DFT results

formula	symmetry	case	functional	E_f [eV per atom]	measured
CoCuO3	R32	-	r²SCAN+U	-0.91	-
Au2Ba2Eu	P-3m1	-	PBE	-0.61	-
Cl3HNa6	P4mm	-	r²SCAN+rVV10	-1.28	-
N2TiZr	R-3m	-	LDA	-2.14	-
A15 SiV3	-	-	PBEsol	-0.52	formation enthalpy -36.9 kcal/mol, or -0.4 eV/atom (298 K)
BaO6PbSn2	P4/mmm	-	PBEsol	-1.87	-
Cd6Mg11Sr2	R-3m	-	r2SCAN	-0.15	-
BaCuS2	P21/c	-	r2SCAN	-1.26	-
rock-salt TiN	Fm-3m	-	PBEsol	-1.92	formation enthalpy -338 kJ/mol, or -1.75 eV/atom (rock-salt (B1), 293 K)
BaH2Rh	Cmcm	-	r²SCAN+rVV10	-0.50	-
Cl6FeMg2	Fm-3m	-	r2SCAN	-1.03	-
Al3PS6	R-3	-	r2SCAN	-0.82	-
Se5Y6	C2/m	-	r2SCAN	-1.82	-
NaPSn	P6_3mc	-	r2SCAN	-0.36	-
RhSi3Y	I4mm	-	PBEsol	-0.86	-
Ge2Si2TaW	P4/mmm	-	r2SCAN	-0.17	-
CsAgCrO4	P1	-	r2SCAN	-1.63	-
HgTaS2	P63/mmc	-	r2SCAN	-0.89	-
CoNiSi4	P4/mmm	-	PBE	-0.45	-
Hf7Si8Zr	Pmmm	-	PBEsol	-0.55	-
F2K2NaO6TlV2	P-3m1	-	r2SCAN	-2.50	-
TaO(PO4)	P41	-	r2SCAN	-2.77	-
BC2LiO6	C222_1	-	r2SCAN	-1.84	-
C2H5O3Br	P1	without spin polarization	r²SCAN+D4	-0.61	-
Cu2GaAlS4	I-4	-	r2SCAN	-0.84	-
CTaTi	P3m1	-	BLYP+SOC	-0.63	-
AgIr2S4	Fd-3m	-	PBEsol	-0.38	-
LaNaO2	P3m1	-	r2SCAN	-2.82	-
S4ScTa	C2	-	r2SCAN	-1.53	-
AcIn2Pt	Cmcm	-	r2SCAN	-0.85	-
AuCl2Cs	P4/mmm	-	r²SCAN+rVV10	-1.29	-
MnO4Se	P2_1/m	-	r2SCAN	-1.27	-